[r2SCAN+rVV10] BaAuBi (I41md): Bi 6p electron count per atom (filled states) = 4.3, occupied Bi 6p band centre relative to EF = -2.44 eV
[r2SCAN meta-GGA] Y2Cu2Au (C2/m): Y 4d electron count per atom (filled states) = 2.1, occupied Y 4d band centre relative to EF = -2.21 eV, Cu 3d electron count per atom (filled states) = 9.7, occupied Cu 3d band centre relative to EF = -3.13 eV, Au 5d electron count per atom (filled states) = 9.6, occupied Au 5d band centre relative to EF = -5.48 eV
[r2SCAN meta-GGA] Rb3Ge2TaO8 (P-3m1): Rb 4p electron count per atom (filled states) = 6.0, band center ε_4p − E_VBM of occupied Rb states = -9.40 eV, Ge 4s electron count per atom (filled states) = 0.5, band center ε_4s − E_VBM of occupied Ge states = -7.38 eV, Ge 4p electron count per atom (filled states) = 1.0, band center ε_4p − E_VBM of occupied Ge states = -4.04 eV
[r2SCAN meta-GGA] Zr2Pd3Au (P4mm): Zr 4d electron count per atom (filled states) = 2.9, occupied Zr 4d band centre relative to EF = -2.61 eV, Pd 4d electron count per atom (filled states) = 9.2, occupied Pd 4d band centre relative to EF = -3.19 eV, Au 5d electron count per atom (filled states) = 9.5, occupied Au 5d band centre relative to EF = -5.17 eV